r2SCAN+rVV10 predicts that neutral Vac_Ta in Ta4SiTe4 (Pbam) (4g position, fractional coordinates 0.06, 0.12, 0, Ta-rich chemical potential) has an unrelaxed E_form of 3.54 eV and a net magnetic moment change Δμ of 0.0 Bohr magnetons.
DFT-r2SCAN predicts that a neutral Ga vacancy in ScGa (Cmcm) (Ga-rich) has an unrelaxed E_form of 2.40 eV and a net magnetic moment change Δμ of 1.4 Bohr magnetons.
DFT-r2SCAN gives neutral Vac_Zr in Gd4Zr3O12 (P-1) (Wyckoff position 2i (0.15, 0.6, 0.33), Zr-rich limit) an unrelaxed E_form of 18.16 eV and a net magnetic moment change Δμ of 2 Bohr magnetons.
DFT-r2SCAN predicts that neutral Vac_Cu in Ba2Cu5F14 (C2/c) (Wyckoff position 8f (0.04, 0.36, 0.64), in the Cu-rich limit) has an unrelaxed E_form of 5.29 eV.